Computed values

r2SCAN meta-GGA run on NbSb3O8 (Pc, monoclinic), for T = 600 K finished: phonon thermal conductivity = 1.8 W m⁻¹ K⁻¹, κ_lat without phonon-isotope scattering = 1.8 W m⁻¹ K⁻¹, κ_lat (grain size 100 nm) = 1.7 W m⁻¹ K⁻¹, phononic thermal diffusivity = 0.63 mm²/s, isochoric heat capacity Cv = 2.88 MJ/(m³ K), heat-capacity-weighted anharmonic phonon linewidth as a percentage of frequency = 5.9
r²SCAN+U run on cubic perovskite potassium nickel trifluoride, for T = 300 K finished: phonon thermal conductivity = 4.7 W m⁻¹ K⁻¹, κ_lat without phonon-isotope scattering = 4.7 W m⁻¹ K⁻¹, κ_lat (grain size 100 nm) = 4.0 W m⁻¹ K⁻¹, phononic thermal diffusivity = 1.6 mm²/s, isochoric heat capacity Cv = 2.83 MJ/(m³ K), heat-capacity-weighted anharmonic phonon linewidth as a percentage of frequency = 3.4
r2SCAN meta-GGA run on NaSm3GeS7 (P6_3, hexagonal), for T = 600 K finished: phonon thermal conductivity = 1.2 W m⁻¹ K⁻¹, κ_lat without phonon-isotope scattering = 1.2 W m⁻¹ K⁻¹, κ_lat (grain size 100 nm) = 0.96 W m⁻¹ K⁻¹, phononic thermal diffusivity = 0.62 mm²/s, isochoric heat capacity Cv = 1.87 MJ/(m³ K), heat-capacity-weighted anharmonic phonon linewidth as a percentage of frequency = 4.0
r2SCAN meta-GGA run on GdGaO3 (gadolinium orthogallate) (Pnma, orthorhombic), for T = 300 K finished: phonon thermal conductivity = 6.9 W m⁻¹ K⁻¹, κ_lat without phonon-isotope scattering = 6.9 W m⁻¹ K⁻¹, κ_lat (grain size 100 nm) = 4.4 W m⁻¹ K⁻¹, phononic thermal diffusivity = 2.3 mm²/s, isochoric heat capacity Cv = 2.93 MJ/(m³ K), heat-capacity-weighted anharmonic phonon linewidth as a percentage of frequency = 2.3
r2SCAN meta-GGA run on Ce2CdO2Se2 (P4_2/nmc, tetragonal), for T = 300 K finished: κph ∥ a = 5.4 W m⁻¹ K⁻¹, κL along b = 5.4 W m⁻¹ K⁻¹, c-axis lattice thermal conductivity = 1.8 W m⁻¹ K⁻¹
r2SCAN meta-GGA run on Cu3Au-type PtCu3, for T = 600 K (remark: metallic, and in good metals electrons carry most of the heat; by r2SCAN, their part is 230 W/(m K) at 300 K; the lattice part leaves out scattering by electrons, so may be too high) finished: phonon thermal conductivity = 2.7 W m⁻¹ K⁻¹, κ_lat without phonon-isotope scattering = 2.7 W m⁻¹ K⁻¹, κ_lat (grain size 100 nm) = 2.3 W m⁻¹ K⁻¹, phononic thermal diffusivity = 0.82 mm²/s, isochoric heat capacity Cv = 3.27 MJ/(m³ K), heat-capacity-weighted anharmonic phonon linewidth as a percentage of frequency = 4.7
r2SCAN meta-GGA run on CaHfO3 (calcium hafnate) (R-3, rhombohedral), for T = 300 K finished: κph ∥ a = 11 W m⁻¹ K⁻¹, κL along b = 11 W m⁻¹ K⁻¹, c-axis lattice thermal conductivity = 7.9 W m⁻¹ K⁻¹
r2SCAN meta-GGA run on BaNdGaO4 (P2_12_12_1, orthorhombic), for T = 300 K finished: phonon thermal conductivity = 2.7 W m⁻¹ K⁻¹, κ_lat without phonon-isotope scattering = 2.7 W m⁻¹ K⁻¹, κ_lat (grain size 100 nm) = 2.0 W m⁻¹ K⁻¹, phononic thermal diffusivity = 1.2 mm²/s, isochoric heat capacity Cv = 2.32 MJ/(m³ K), heat-capacity-weighted anharmonic phonon linewidth as a percentage of frequency = 2.7
r²SCAN+rVV10 run on orthorhombic silicon diarsenide, for T = 600 K finished: phonon thermal conductivity = 7.5 W m⁻¹ K⁻¹, κ_lat without phonon-isotope scattering = 7.6 W m⁻¹ K⁻¹, κ_lat (grain size 100 nm) = 4.9 W m⁻¹ K⁻¹, phononic thermal diffusivity = 4.4 mm²/s, isochoric heat capacity Cv = 1.73 MJ/(m³ K), heat-capacity-weighted anharmonic phonon linewidth as a percentage of frequency = 1.1
r2SCAN meta-GGA run on Li2Nb2SeS3 (P3m1, trigonal), for T = 600 K finished: phonon thermal conductivity = 4.5 W m⁻¹ K⁻¹, κ_lat without phonon-isotope scattering = 4.5 W m⁻¹ K⁻¹, κ_lat (grain size 100 nm) = 3.8 W m⁻¹ K⁻¹, phononic thermal diffusivity = 1.8 mm²/s, isochoric heat capacity Cv = 2.44 MJ/(m³ K), heat-capacity-weighted anharmonic phonon linewidth as a percentage of frequency = 4.8
r2SCAN meta-GGA run on Ta2Ni3S8 (Pbam, orthorhombic), for T = 300 K finished: phonon thermal conductivity = 17 W m⁻¹ K⁻¹, κ_lat without phonon-isotope scattering = 17 W m⁻¹ K⁻¹, κ_lat (grain size 100 nm) = 8.3 W m⁻¹ K⁻¹, phononic thermal diffusivity = 8.6 mm²/s, isochoric heat capacity Cv = 1.91 MJ/(m³ K), heat-capacity-weighted anharmonic phonon linewidth as a percentage of frequency = 0.63
r2SCAN meta-GGA run on cadmium metagermanate perovskite, for T = 600 K finished: κph ∥ a = 3.6 W m⁻¹ K⁻¹, κL along b = 3.8 W m⁻¹ K⁻¹, c-axis lattice thermal conductivity = 3.7 W m⁻¹ K⁻¹
r2SCAN meta-GGA run on SrSnV2O8 (C2/c, monoclinic), for T = 600 K finished: κph ∥ a = 1.1 W m⁻¹ K⁻¹, κL along b = 1.5 W m⁻¹ K⁻¹, c-axis lattice thermal conductivity = 1.1 W m⁻¹ K⁻¹
r²SCAN+rVV10 run on Ta2PdSe2S4 (C2/m), at 600 K finished: κph ∥ a = 1.2 W m⁻¹ K⁻¹, κL along b = 14 W m⁻¹ K⁻¹, c-axis lattice thermal conductivity = 5.2 W m⁻¹ K⁻¹
r²SCAN+rVV10 run on Bi2S3 (R-3m), at 300 K finished: phonon thermal conductivity = 2.7 W m⁻¹ K⁻¹, κ_lat without phonon-isotope scattering = 2.8 W m⁻¹ K⁻¹, κ_lat (grain size 100 nm) = 1.9 W m⁻¹ K⁻¹, phononic thermal diffusivity = 1.8 mm²/s, isochoric heat capacity Cv = 1.50 MJ/(m³ K), heat-capacity-weighted anharmonic phonon linewidth as a percentage of frequency = 4.0; vs expt.: Bi2S3 (Pnma): thermal conductivity = 2 W/(m K)
r2SCAN meta-GGA run on La3MgAlS7 (P6_3, hexagonal), for T = 300 K finished: phonon thermal conductivity = 2.1 W m⁻¹ K⁻¹, κ_lat without phonon-isotope scattering = 2.2 W m⁻¹ K⁻¹, κ_lat (grain size 100 nm) = 1.4 W m⁻¹ K⁻¹, phononic thermal diffusivity = 1.3 mm²/s, isochoric heat capacity Cv = 1.62 MJ/(m³ K), heat-capacity-weighted anharmonic phonon linewidth as a percentage of frequency = 1.9